Computed values

r2SCAN predicts that orthorhombic CaPt5Ge2 in Immm, No. 71 has a C44 of 52.3 GPa, a C55 of 93.1 GPa and a C66 of 55.6 GPa. PBEsol gives Ga3AlAs2Sb2 in R3m (-1% uniaxial strain along [1-100]) a mean ε_trans of 0.291 %. r2SCAN gives trigonal SrSbAsO6 in P312, No. 149 a mean vibrational wavenumber of the Sr sublattice of 130 cm-1, a mean vibrational wavenumber of the Sb sublattice of 243 cm-1, a mean vibrational wavenumber of the As sublattice of 311 cm-1 and a mean vibrational wavenumber of the O sublattice of 482 cm-1. r2SCAN predicts that monoclinic Hg6Ge2O7 in C2/m, No. 12 has an EFG Vzz (Ge) of 4.51 ×10²¹ V/m², an electric field gradient asymmetry η at the germanium nucleus of 0.50, a magnitude of the Ge quadrupole coupling constant of 21.4 MHz and a highest zero-field quadrupole resonance frequency of the Ge nuclei of 3.49 MHz.